Computed values

## AlGaN (62.5% Al)/AlGaN (12.5% Al) interface, pseudomorphic on GaN(0001)
HSE06+SOC results
remark: this method failed a lab check: barrier for holes
hole barrier from the first layer into the second: -0.248 eV

## rhombohedral LiLa2FeO6 (R-3, #148)
mBEEF results
remark: not the ground state
largest spin moment on one atom: 2.429 μB

## orthorhombic Rb2KGaBi2 (Ibam, #72)
r²SCAN+rVV10 results
electron effective mass: 0.10 electron masses

## tetragonal Ta4FeZn (P4/mcc, #124), neutral Fe(Zn), pure-element reservoirs, 24-atom supercell
optPBE-vdW results
remark: doubtful: it includes the strain energy of another functional's geometry
formation energy: -0.46 eV

## monoclinic Y3Pd4Al7 (C2/m, #12)
DFT (r2SCAN) results
interband ε2 (0.5 eV): 83
interband ε2 (0.75 eV): 54
interband ε2 (1 eV): 44
interband ε2 (1.25 eV): 36
interband ε2 (1.5 eV): 28
interband ε2 (2 eV): 17

## La3CdAlS7 (P63), at 600 K
DFT (r2SCAN) results
frequency below which heat is carried in 100 nm grains (50%): 36 cm-1
frequency below which heat is carried in 100 nm grains (90%): 102 cm-1

## monoclinic Li2CuCdCl6 (C2/c, #15)
r²SCAN+U results
volume: 22.1 Å³ per atom

## amorphous gallium-germanium-tellurium (26 at.% Ga, 12 at.% Ge and 62 at.% Te)
r²SCAN+rVV10 results
remark: a learned potential made the glass
harmonic heat capacity (500 K): 0.232 J/(g K)
harmonic heat capacity (600 K): 0.233 J/(g K)

## monoclinic AgCuSbTe3 (P21/m, #11)
r²SCAN+rVV10 results
plasma frequency: 3.41 eV
rms Fermi velocity: 5.36 ×10⁵ m/s
resistivity times mean free path: 24.3 ×10⁻¹⁶ Ω m²
lowest plasma frequency: 2.71 eV
highest plasma frequency: 3.85 eV
resistivity times mean free path along best axis: 18.7 ×10⁻¹⁶ Ω m²

## monoclinic Rb2Li2Cd2SeS3 (C2, #5)
DFT (PBEsol) results
bulk modulus: 26 GPa

## trigonal InGaBP3 (P3m1, #156), -1% uniaxial deformation along [0001]
DFT (PBEsol) results
lowest optical phonon at the zone centre (negative if imaginary): 53.65 cm⁻¹
mean lattice thermal conductivity at 300 K: 7.870 W/(m K)
lattice thermal conductivity across the c axis at 300 K: 8.109 W/(m K)
lattice thermal conductivity along the c axis at 300 K: 7.391 W/(m K)
mean lattice thermal conductivity at 300 K with a single isotope of each element: 7.949 W/(m K)

## hexagonal Mg2PtSn (0001) surface (P63/mmc, #194), 4.2 Å thick layer
DFT (PBEsol) results
remark: doubtful
work function: 2.71 eV

## spinel CuRh2S4 (Fd-3m)
DFT (r2SCAN) results
permittivity at 633 nm (ε1): 13
permittivity at 633 nm (ε2): 12

## FeCoNi6B4 (Amm2), at 12 GPa
DFT (r2SCAN) results
volume: 8.3 Å³ per atom

## rhombohedral Cd3HgS2Se2 (R3m, #160)
DD-r²SCANH results
calculated smallest direct gap: 1.196 eV

## Ca3(BO3)2 (R-3c), Si on B's site
hybrid DFT (HSE06) results
transition level above valence band (+1/0): 3.57 eV
transition level below conduction band (+1/0): 3.18 eV
transition level above valence band (0/-1): 3.73 eV
transition level below conduction band (0/-1): 3.02 eV

## rhombohedral Co2PtSn4 (R-3m, #166)
DFT (r2SCAN) results
resistivity times mean free path along worst axis: 48.9 ×10⁻¹⁶ Ω m²

## monoclinic Ca2PbF8 (C2/m, #12)
DFT (r2SCAN) results
electrons per atom (filled shells, Pb 6s): 0.8
band centre from the valence band top (filled shells, Pb 6s): -6.56 eV
electrons per atom (filled shells, Pb 6p): 0.6
band centre from the valence band top (filled shells, Pb 6p): -3.39 eV
electrons per atom (filled shells, F 2p): 5.7
band centre from the valence band top (filled shells, F 2p): -1.57 eV

## monoclinic KMgInP2 (C2/m, #12)
r²SCAN+rVV10 results
energy above hull: 37 meV/atom
cohesive energy: 3.09 eV/atom
density: 2.94 g/cm³

## rhombohedral LiAlPb2O6 (R3, #146)
AM05 results
remark: doubtful: it includes the strain energy of another functional's geometry
formation energy: -1.64 eV per atom

## hexagonal La3CuSnSe7 (P63, #173)
r²SCAN+rVV10 results
vibrational free energy (50 K): 23 meV/atom
vibrational free energy (100 K): 18 meV/atom
vibrational free energy (200 K): -7 meV/atom
vibrational free energy (298 K): -43 meV/atom
vibrational free energy (600 K): -198 meV/atom
vibrational free energy (1000 K): -463 meV/atom

## rhombohedral AgBi2IrO6 (R3, #146)
DFT (r2SCAN) results
bulk over shear modulus: 4.27
longitudinal sound speed: 3.49 km/s
transverse sound speed: 1.47 km/s
mean sound speed: 1.67 km/s
Debye temperature: 205 K
minimum lattice thermal conductivity: 0.61 W/(m K)

## monoclinic CaAl2O4 (calcium monoaluminate) (P21/m, #11), La(Ca), in the growth environment that most promotes this defect
r²SCAN with HSE06 band edges results
remark: further charges may be stable
formation energy with Fermi level at valence band top (charge +1): -3.40 eV

## rhombohedral K4Y3NpSe8 (R-3m, #166)
r²SCAN+rVV10 results
energy above hull: 2 meV/atom
cohesive energy: 4.70 eV/atom
density: 4.62 g/cm³
formation energy with spin-orbit coupling: -1.981 eV/atom

## monoclinic K3ErSc2Te6 (C2/m, #12)
r²SCAN+rVV10 results
remark: 4f levels left out
energy above hull: 3 meV/atom
density: 4.82 g/cm³
formation energy with spin-orbit coupling: -1.520 eV/atom

## orthorhombic CsTl2MgF5 (Immm, #71)
DFT (r2SCAN) results
field gradient Vzz (Mg): -0.37 ×10²¹ V/m²
field gradient's asymmetry (Mg): 0.73
quadrupole coupling size (Mg): 1.79 MHz
highest NQR line (Mg): 0.494 MHz

## rhombohedral Ca2Pt3Si (R-3m, #166)
PBEsol+SOC results
plasma energy: 4.3 eV
root mean square Fermi speed: 0.51 ×10⁶ m/s
states of both spins at Fermi level: 0.47 per eV per atom
electron phonon coupling lambda: 0.42
transport electron phonon coupling: 0.44
phonon energy below which half of the transport coupling lies: 16 meV

## rhombohedral Cd5STe4 (R3m, #160)
DFT-LDA results
volume: 31.6 Å³ per atom

## monoclinic K3(AsF6)Cl2 (C2/m, #12)
DFT (r2SCAN) results
distance to the next valence band: 0.15 eV

## cubic Rb4CoH6 (Im-3m, #229)
DFT (r2SCAN) results
mean Bader basin volume (Rb): 41.4 Å³
mean Bader basin volume (Co): 11.7 Å³
mean Bader basin volume (H): 14.6 Å³

## trigonal Ga2Al4N5P (P3m1, #156)
DFT (PBEsol) results
elastic constant C33: 311.2 GPa
elastic constant C44: 72.36 GPa
Poisson's ratio (Hill average): 0.286
Vickers hardness (empirical estimate): 12.26 GPa
longitudinal speed of sound in a polycrystal: 8.230 km/s
transverse speed of sound in a polycrystal: 4.504 km/s

## orthorhombic Si2Ge3C (Imm2, #44), -0.5% equibiaxial strain in (001)
MACE-MPA-0 (machine-learned potential) results
lowest optical phonon at the zone centre (negative if imaginary): 101.1 cm⁻¹